DFT results

DFT (r2SCAN) run on tetragonal IrLa2Ni4Sn3 (P-4m2) finished: energy above the convex hull = 102 meV per atom, cohesive energy of the solid = 4.79 eV/atom, N(E_F) = 0.82 per eV per atom, bare electronic specific heat coefficient γ = 19.4 mJ/(mol K²), density ρ = 9.05 g/cm^3, DFT+SOC formation energy = -0.456 eV/atom
DFT (r2SCAN) run on tetragonal Sb18Zr11 (I-42d) finished: energy above the convex hull = 23 meV per atom, cohesive energy of the solid = 4.40 eV/atom, N(E_F) = 0.30 per eV per atom, bare electronic specific heat coefficient γ = 20.6 mJ/(mol K²), density ρ = 7.55 g/cm^3, DFT+SOC formation energy = -0.663 eV/atom
DFT (r2SCAN) run on tetragonal CuGa4La5 (P4/mmm) finished: energy above the convex hull = 79 meV per atom, cohesive energy of the solid = 4.00 eV/atom, N(E_F) = 0.77 per eV per atom, bare electronic specific heat coefficient γ = 18.2 mJ/(mol K²), density ρ = 6.54 g/cm^3
r2SCAN+rVV10 run on trigonal PuSe3Th2 (P-3m1) finished: energy above the convex hull = 8 meV per atom, cohesive energy of the solid = 5.88 eV/atom, N(E_F) = 0.71 per eV per atom, bare electronic specific heat coefficient γ = 10.02 mJ/(mol K²), density ρ = 10.15 g/cm^3, DFT+SOC formation energy = -1.764 eV/atom
DFT (r2SCAN) run on TaWSi4 (C2/m) finished: energy above the convex hull = 38 meV per atom, cohesive energy of the solid = 6.11 eV/atom, N(E_F) = 0.23 per eV per atom, bare electronic specific heat coefficient γ = 3.18 mJ/(mol K²), density ρ = 9.47 g/cm^3, DFT+SOC formation energy = -0.336 eV/atom
DFT (r2SCAN) run on Ba-I finished: constant-volume heat capacity (Cv, 50 K) = 20.8 J/(mol K), constant-volume heat capacity (Cv, 100 K) = 23.8 J/(mol K), constant-volume heat capacity (Cv, 200 K) = 24.7 J/(mol K), constant-volume heat capacity (Cv, 298 K) = 24.8 J/(mol K), constant-volume heat capacity (Cv, 600 K) = 24.9 J/(mol K), constant-volume heat capacity (Cv, 1000 K) = 24.9 J/(mol K) [measured: heat capacity = 28 J/(mol K) (bcc, 298 K)]
PET-OMAD-S (machine-learned potential) run on 4H-CSi (P63mc) finished: minimum optical phonon frequency ω_min at the Γ point (imaginary modes negative) = 186.1 cm-1, mean linear thermal expansivity at 300 K = 2.358 ppm/K, α_⊥c(300 K) = 2.021 ppm/K, linear thermal expansion coefficient parallel to the c axis at 300 K = 3.032 ppm/K, Grüneisen constant γ at 300 K = 0.686, isobaric heat capacity at 300 K = 27.42 J/(mol K) [measured: linear thermal expansion coefficient = 4 10⁻⁶/K (4H), linear thermal expansion coefficient = 4.2 10⁻⁶/K (4H, in the basal plane), linear thermal expansion coefficient = 4.68 10⁻⁶/K (4H, along c), heat capacity = 28 J/(mol K) (4H); CSi (phase not stated): Grüneisen parameter = 0.76 (300 K)]
DFT (r2SCAN) run on hexagonal Nb3S6V (P6322) finished: constant-volume heat capacity (Cv, 50 K) = 23 J/(mol K), constant-volume heat capacity (Cv, 100 K) = 88 J/(mol K), constant-volume heat capacity (Cv, 200 K) = 179 J/(mol K), constant-volume heat capacity (Cv, 298 K) = 213 J/(mol K), constant-volume heat capacity (Cv, 600 K) = 240 J/(mol K), constant-volume heat capacity (Cv, 1000 K) = 246 J/(mol K)
PBEsol+DMFT run on cubic Mg2PdSc (F-43m), (110)-oriented surface, 4.7 Å thick layer finished: electronic heat capacity coefficient = 15.260 mJ/(mol K²)
DFT (r2SCAN) run on Hf2In (P63/mmc) finished: energy above the convex hull = 45 meV per atom, cohesive energy of the solid = 5.22 eV/atom, N(E_F) = 1.02 per eV per atom, bare electronic specific heat coefficient γ = 7.20 mJ/(mol K²), density ρ = 12.11 g/cm^3, DFT+SOC formation energy = -0.176 eV/atom
DFT (r2SCAN) run on CuAl2-type NiTa2 (I4/mcm) finished: energy above the convex hull = 0.0 meV per atom, cohesive energy of the solid = 7.11 eV/atom, N(E_F) = 0.85 per eV per atom, bare electronic specific heat coefficient γ = 6.00 mJ/(mol K²), density ρ = 15.06 g/cm^3, DFT+SOC formation energy = -0.263 eV/atom
PBEsol+DMFT run on rhombohedral BaLa2Ru (R3m) finished: electronic heat capacity coefficient = 6.184 mJ/(mol K²)
DFT (r2SCAN) run on rhombohedral CHf5N4 (R-3m) finished: energy above the convex hull = 28 meV per atom, cohesive energy of the solid = 7.61 eV/atom, N(E_F) = 0.27 per eV per atom, bare electronic specific heat coefficient γ = 6.4 mJ/(mol K²), density ρ = 13.54 g/cm^3, DFT+SOC formation energy = -1.745 eV/atom
DFT (r2SCAN) run on tetragonal Sb2TaTi5 (P-4m2) finished: energy above the convex hull = 41 meV per atom, cohesive energy of the solid = 4.95 eV/atom, N(E_F) = 0.62 per eV per atom, bare electronic specific heat coefficient γ = 11.60 mJ/(mol K²), density ρ = 7.70 g/cm^3, DFT+SOC formation energy = -0.387 eV/atom
DFT-PBEsol run on monoclinic AlO4W (C2/m) finished: minimum optical phonon frequency ω_min at the Γ point (imaginary modes negative) = 155.7 cm-1, mean linear thermal expansivity at 300 K = 3.672 ppm/K, Grüneisen constant γ at 300 K = 0.975, isobaric heat capacity at 300 K = 103.80 J/(mol K), S(298.15 K) = 83.10 J/(mol K)
DFT (r2SCAN) run on rhombohedral N3Ti4 (R-3m) finished: constant-volume heat capacity (Cv, 50 K) = 6.3 J/(mol K), constant-volume heat capacity (Cv, 100 K) = 39.2 J/(mol K), constant-volume heat capacity (Cv, 200 K) = 98.0 J/(mol K), constant-volume heat capacity (Cv, 298 K) = 130.2 J/(mol K), constant-volume heat capacity (Cv, 600 K) = 161.0 J/(mol K), constant-volume heat capacity (Cv, 1000 K) = 169.4 J/(mol K)
DFT (r2SCAN) run on triclinic O10Te2V2Zn (P-1) finished: constant-volume heat capacity (Cv, 50 K) = 45 J/(mol K), constant-volume heat capacity (Cv, 100 K) = 118 J/(mol K), constant-volume heat capacity (Cv, 200 K) = 222 J/(mol K), constant-volume heat capacity (Cv, 298 K) = 279 J/(mol K), constant-volume heat capacity (Cv, 600 K) = 344 J/(mol K), constant-volume heat capacity (Cv, 1000 K) = 362 J/(mol K)
PBEsol+DMFT run on monoclinic AlBMn (C2/m) finished: electronic heat capacity coefficient = 3.252 mJ/(mol K²)
DFT (r2SCAN) run on orthorhombic CaRh2Sn4 (Pnma) finished: energy above the convex hull = 6 meV per atom, cohesive energy of the solid = 4.30 eV/atom, N(E_F) = 0.29 per eV per atom, bare electronic specific heat coefficient γ = 4.83 mJ/(mol K²), density ρ = 8.10 g/cm^3, DFT+SOC formation energy = -0.577 eV/atom
DFT (r2SCAN) run on Ni2In(s) finished: relative volume of formation = -13.8 %, energy of formation ΔE_f = -2.994 kJ/mol, energy relative to competing phases = 39 kJ/mol
PBEsol+DMFT run on orthorhombic AsRhS (Pmn21), (010)-oriented surface, 9.4 Å thick layer finished: electronic heat capacity coefficient = 2.106 mJ/(mol K²)
r2SCAN+rVV10 run on Ca5Sb3F (I4/mcm) finished: vibrational entropy S_vib at T = 50 K = 39.6 J/(mol K), vibrational entropy S_vib at T = 100 K = 119.7 J/(mol K), vibrational entropy S_vib at T = 200 K = 244.8 J/(mol K), vibrational entropy S_vib at T = 298 K = 327.6 J/(mol K), vibrational entropy S_vib at T = 600 K = 479.7 J/(mol K), vibrational entropy S_vib at T = 1000 K = 593.1 J/(mol K)
r2SCAN+rVV10 run on cubic ordered CdTe0.25Se0.75 (P-43m) finished: average atomic volume at 300 K = 30.00 Å³ per atom, mass density at 300 K = 5.63 g/cm^3, static-lattice bulk modulus = 51 GPa, B(0 K) = 50 GPa, B(300 K) = 50 GPa, C_p(300 K) = 48.4 J/(mol K)
PBEsol+DMFT run on VSe2 (R3m), at 3 GPa finished: electronic heat capacity coefficient = 13.281 mJ/(mol K²)
r2SCAN+rVV10 run on orthorhombic F4Ti (Pnma) finished: vibrational entropy S_vib at T = 50 K = 12.5 J/(mol K), vibrational entropy S_vib at T = 100 K = 38.0 J/(mol K), vibrational entropy S_vib at T = 200 K = 85.5 J/(mol K), vibrational entropy S_vib at T = 298 K = 122.0 J/(mol K), vibrational entropy S_vib at T = 600 K = 199.0 J/(mol K), vibrational entropy S_vib at T = 1000 K = 260.0 J/(mol K) [measured: standard entropy = 133.96 J/(mol K) (298 K)]
r2SCAN+rVV10 run on amorphous 45.4ZnO–30.9GeO2–20.6WO3–3.1In2O3 (mol%) (remark: a learned potential made the glass) finished: S_vib(300 K) = 2.60 k_B per atom, zero-point vibrational energy (ZPVE) = 70.0 meV per atom
DFT (r2SCAN) run on monoclinic Ga5Zn2 (C2/c) finished: energy above the convex hull = 95 meV per atom, cohesive energy of the solid = 2.35 eV/atom, N(E_F) = 0.31 per eV per atom, bare electronic specific heat coefficient γ = 5.11 mJ/(mol K²), density ρ = 6.63 g/cm^3
PBEsol+DMFT run on tetragonal Ca3HfMoO7 (I4mm) finished: electronic heat capacity coefficient = 16.70 mJ/(mol K²)
PBEsol+DMFT run on tetragonal Pd4W (I4/m) finished: electronic heat capacity coefficient = 9.705 mJ/(mol K²)
DFT (r2SCAN) run on YPt7 (Fm-3m) finished: energy above the convex hull = 53 meV per atom, cohesive energy of the solid = 5.99 eV/atom, N(E_F) = 1.08 per eV per atom, bare electronic specific heat coefficient γ = 20.48 mJ/(mol K²), density ρ = 18.63 g/cm^3, DFT+SOC formation energy = -0.473 eV/atom
DFT (r2SCAN) run on trigonal Hf6In2N (P-3m1) finished: energy above the convex hull = 37 meV per atom, cohesive energy of the solid = 5.89 eV/atom, N(E_F) = 0.62 per eV per atom, bare electronic specific heat coefficient γ = 13.23 mJ/(mol K²), density ρ = 12.43 g/cm^3, DFT+SOC formation energy = -0.581 eV/atom
r2SCAN+rVV10 run on Ra3Mg2Sb4 (C2/m) finished: energy above the convex hull = 0.0 meV per atom, cohesive energy of the solid = 3.19 eV/atom, N(E_F) = 0.09 per eV per atom, bare electronic specific heat coefficient γ = 1.80 mJ/(mol K²), density ρ = 6.01 g/cm^3, DFT+SOC formation energy = -0.993 eV/atom